Q: What does r2SCAN+rVV10 give for rhombohedral Ba3CeZrS6 (No. 167)?
A: The energy above the convex hull is 0.0 meV atom⁻¹, the cohesive energy is 5.59 eV per atom and the crystal density is 4.66 g cm⁻³.

Task: estimate the r2SCAN+rVV10 result for monoclinic C11H8N4 (No. 11).
Answer: energy above the convex hull 311 meV atom⁻¹, cohesive energy 5.20 eV per atom and crystal density 1.48 g cm⁻³

Task: estimate the r2SCAN+rVV10 result for tetragonal Cs5PTe (No. 123).
Answer: energy above the convex hull 0.0 meV atom⁻¹, cohesive energy 2.17 eV per atom, crystal density 4.22 g cm⁻³ and ΔHf (incl. SOC) -0.751 eV per atom

Task: estimate the DFT (r2SCAN) result for rhombohedral Na3Ho3SnS8 (No. 166) (remark: 4f levels left out).
Answer: energy above the convex hull 20 meV atom⁻¹, crystal density 4.42 g cm⁻³ and ΔHf (incl. SOC) -1.794 eV per atom

Task: estimate the r2SCAN+U result for monoclinic Tl3PuBr6 (No. 14).
Answer: energy above the convex hull 22 meV atom⁻¹ and crystal density 5.97 g cm⁻³

Q: What does DFT (r2SCAN) give for Si (I-43m)?
A: The energy above the convex hull is 108 meV atom⁻¹, the cohesive energy is 4.56 eV per atom and the crystal density is 2.11 g cm⁻³.
When Si (cubic, Fd-3m) is measured, the density is 2.328 g/cm³ (300 K). When Si (phase not stated) is measured, the cohesive energy is 454 kJ/mol (formation enthalpy of monatomic gas).

Q: What does DFT (r2SCAN) give for Ba2TmRuO6 (Fm-3m) (remark: 4f levels left out)?
A: The energy above the convex hull is 0.0 meV atom⁻¹, the crystal density is 7.47 g cm⁻³ and the net magnetic moment excluding 4f moments is 0.00 μB per formula unit.

Q: What does DFT (r2SCAN) give for perovskite ScRhO3?
A: The energy above the convex hull is 22 meV atom⁻¹, the cohesive energy is 5.95 eV per atom and the crystal density is 6.27 g cm⁻³.